Simulation summary

CuOHF [Pc] was studied in r2SCAN+rVV10, where its maximum magnetic moment on an individual atom equals 0.68 μB, its net magnetization equals 0.00 T and its energy by which FM order is favored over the best competing order equals -30 meV per magnetic atom.